Simulation summary

[DFT (r2SCAN)] HgZnS2 (P-4m2): unit cell volume (4 atoms) = 90.24 Å³
[PET-OMAD-S (machine-learned potential)] Hf4Mo (R-3m, rhombohedral): unit cell volume (hexagonal axes, 15 atoms) = 300.2 Å³
[DFT (r2SCAN)] Co9Si4B2 (I-42m, tetragonal): unit cell volume (Z = 2) = 298.5 Å³
[DFT (r2SCAN)] La2Al3I12Cl3 (R32, rhombohedral): unit cell volume (hexagonal axes, 60 atoms) = 4003 Å³
[DFT (LDA)] CBr2Se4 (Pna21, orthorhombic) (remark: doubtful: it relaxed to a cell whose proportions differ from the given one's by over 8%): unit cell volume = 694.8 Å³, number of formula units Z = 4, volume per atom = 24.82 Å³
[SevenNet-0 (machine-learned potential)] TiClF (P63/mmc, hexagonal): unit cell volume = 126.1 Å³, number of formula units Z = 2
[DFT-PBEsol] NaSb (P4/mmm, tetragonal): unit cell volume (Z = 1) = 50.42 Å³
[r2SCAN+U+rVV10] K2PbMnCl6 (C2/m): unit cell volume = 563.8 Å³, number of formula units Z = 2
[r2SCAN+D3(BJ)] Sb4Se3 (R-3m, rhombohedral): unit cell volume (hexagonal axes, 42 atoms) = 1190 Å³, volume per atom = 28.34 Å³
[revPBE] Hg3Zn3STe5 (P3m1, trigonal): unit cell volume (Z = 1) = 396.7 Å³
[DFT-PBEsol] cubic SrHfO3 (Pm-3m): unit cell volume = 68.72 Å³, number of atoms in the cell = 5
[hybrid DFT (HSE06)] In6GaP3As4 (R3m): unit cell volume (hexagonal axes) = 1112 Å³, number of formula units Z = 3, volume per atom = 26.47 Å³
[optB88-vdW] Al2TeSe (R3m, rhombohedral): unit cell volume (hexagonal axes) = 352.0 Å³, number of formula units Z = 3
[PET-OMat-S (machine-learned potential)] Ga3ScAl2N6 (P31m, trigonal): unit cell volume = 141.3 Å³, number of formula units Z = 1
[HSEsol] RuGe2Al6 (P-62m, hexagonal): unit cell volume = 145.0 Å³, number of atoms in the cell = 9
[DFT-PBEsol] double half-Heusler Ti2Ni2InSb: unit cell volume = 403.9 Å³, number of atoms in the cell = 24